Calculations on neutral V_Si (site 1 of 2) in ordered Ge0.5Si2.5N4 (I-4, no. 82) (simulation box of 28 atoms) with r2SCAN+rVV10 yield a net spin moment of the cell of 4 μB and a largest spin moment on one atom of 0.548 μB.
Calculations on In2Al3P5 (I-4m2) (at 1 GPa) with r2SCAN yield a volume of 22 Å³ per atom.
Calculations on HfFe4P12 (hafnium iron phosphide) (Im-3, no. 204) with r2SCAN yield a states at Fermi level with spin-orbit coupling of 0.05 per eV per atom and a cohesive energy with spin-orbit coupling of 4.26 eV/atom.
Calculations on intermetallic Mg8CuZn4 (I4/m, no. 87) with r2SCAN yield a unscreened plasma energy of free electrons of 6.54 eV, a least unscreened plasma energy over polarisations of 6.47 eV, a lowest plasmon of 11.55 eV, a plasmonic quality −ε1/ε2 at 633 nm of 2.7, a sunlight absorbed by an opaque piece of 12 % and a daylight through a 10 nm film of 21 %.